Computed values

Calculations on CaLa2HfP4 (P2/m) with DFT (r2SCAN) yield a mean interband ε2 from 800 to 2500 nm of 10. With DFT (r2SCAN), we obtain for ScHfSi4 (#38) a mean interband ε2 from 800 to 2500 nm of 29. With DFT (r2SCAN), we obtain for SrMgZn2Ge2 (P-3m1) a mean interband ε2 from 800 to 2500 nm of 13. Calculations on Sc3AuC (P-6) with DFT (r2SCAN) yield a mean interband ε2 from 800 to 2500 nm of 23.